Computed values

[r²SCAN] Y₃PtIn₃Ge₂ (P6̄2m): volume = 22.2 Å3/atom
[optB88-vdW] TiNbAs (P4/nmm), on the lattice of ScNbAs: N(E) within ~0.2 eV of E_F = 0.785 states/eV per atom
[r²SCAN+rVV10] Ba₃MnPuS₆ (R3̄c): average Bader volume per Ba atom = 26.0 Å3, average Bader volume per Mn atom = 10.9 Å3, average Bader volume per Pu atom = 20.6 Å3, average Bader volume per S atom = 29.0 Å3
[r²SCAN] Y₂Pt₃AuGa₄ (P4̄m2): calculated E_gap with SO coupling = 0.00 eV
[PET-MAD-S 1.6 (machine-learned potential)] Ba2WGaO6 (Fm-3m): lowest zone-center optical phonon frequency (negative if imaginary) = 145.3 cm⁻¹
[r²SCAN] Na₆PbO₅ (I4mm): electron Fröhlich coupling constant = 1.79, polaron binding energy for electrons = 97 meV, e⁻ polaron eff. mass = 0.52 m_e, α_h = 5.60, ⟨ħω_LO⟩ = 53 meV
[r²SCAN with HSE06 band edges] Ba₃Y₂O₆ (I4/mmm), substitutional nitrogen impurity at the oxygen site (N_O), site 4e at 0 0 0.3 (remark: further charges may be stable): E_ZPL (electron capture, initial charge 0) = 2.17 eV, Franck-Condon shift d_FC for capture of an electron by a center of charge 0 = 0.98 eV, mean phonon energy of the q → q − 1 electron-capture transition with q = 0 = 36 meV, S (Huang–Rhys, lower bound) for e⁻ capture at q = 0 = 27.4, classical electron capture barrier ΔE_b (initial charge 0) = 0.36 eV, peak emission energy E_em for electron capture at charge 0 (if radiative) = 1.19 eV
[r²SCAN] CaSc2O4 (Fd-3m): Ca-projected ⟨ω_ph⟩ = 245 cm⁻¹, Sc-projected ⟨ω_ph⟩ = 280 cm⁻¹, O-projected ⟨ω_ph⟩ = 414 cm⁻¹
[r²SCAN] SrPd2In (P63/mmc), -0.5% uniaxial strain along [11-20]: calculated band gap = 0.00 eV
[WC] CaTi₂In₄ (I4/mmm): N(E) within ~0.4 eV of E_F = 0.868 states/eV per atom
[r²SCAN] AuPO4 (C2/c), (110) surface, ending in half a plane of Au over 2 O, from the bulk band edges: E_vac − E_VBM = 8.40 eV
[r²SCAN] MoNi (Cmcm): Mo-4d N(E_F) per eV per Mo atom = 0.71, Ni-3d N(E_F) per eV per Ni atom = 0.71